monoclinic HfNiPTa (space group P2_1/m); r²SCAN; C11 381 GPa; C12 140 GPa; C13 119 GPa; C22 339 GPa; C23 173 GPa; C33 306 GPa
monoclinic Ca6F3N2O (space group C2/m); r²SCAN; C44 7.9 GPa; C55 36.4 GPa; C66 44.6 GPa; C15 -1.5 GPa; C25 -7.3 GPa; C35 -18.1 GPa
tetragonal ErSi2; r²SCAN; C11 143 GPa; C12 84.5 GPa; C13 72.6 GPa; C33 121 GPa; C44 23.4 GPa; C66 75.2 GPa
monoclinic HgC4N2H4Br2 (space group C2/m); r2SCAN+rVV10; C44 3.3 GPa; C55 5.4 GPa; C66 6.7 GPa; C15 -5.0 GPa; C25 3.3 GPa; C35 -1.8 GPa
rhombohedral GeNb2O6 (space group R3m); r²SCAN; C11 171 GPa; C12 84.6 GPa; C13 -6.1 GPa; C33 125 GPa; C44 38.7 GPa; C14 0.4 GPa
monoclinic Ca2HfP4Zr (space group P2/m); r²SCAN; C46 20.6 GPa
C8H5NO2 (space group P-1); r2SCAN+rVV10; C45 4.6 GPa; C46 -4.9 GPa; C56 -1.5 GPa
triclinic CrGaMn2O6 (space group P1); r2SCAN+U; C11 341 GPa; C12 160 GPa; C13 137 GPa; C22 326 GPa; C23 143 GPa; C33 317 GPa
orthorhombic Au4Mg2Y3 (space group Amm2); r²SCAN; C44 31.2 GPa; C55 36.7 GPa; C66 34.8 GPa
BiPtGaO6 (space group P-31c); r²SCAN; C11 285 GPa; C12 113 GPa; C13 107 GPa; C33 174 GPa; C44 108 GPa; C15 4.3 GPa
monoclinic ordered MoTe1.5Se0.5 (space group Pm); r2SCAN+rVV10; C46 -5.9 GPa
orthorhombic CaCuPtY (space group Amm2); r²SCAN; C44 30.3 GPa; C55 34.2 GPa; C66 31.5 GPa
orthorhombic Au2O7Se2 (space group Pba2); r2SCAN+rVV10; C11 73.7 GPa; C12 47.2 GPa; C13 16.0 GPa; C22 134 GPa; C23 34.6 GPa; C33 48.1 GPa
orthorhombic Cu2Ni4P6Sr3 (space group Immm); r²SCAN; C11 195 GPa; C12 60.0 GPa; C13 31.5 GPa; C22 97.6 GPa; C23 62.2 GPa; C33 186 GPa
monoclinic BaBeO4Si (space group Cm); r²SCAN; C44 30.1 GPa; C55 54.9 GPa; C66 16.8 GPa; C15 8.4 GPa; C25 18.0 GPa; C35 14.9 GPa
monoclinic Ag2Al2S3Te (space group C2); r²SCAN; C46 -2.8 GPa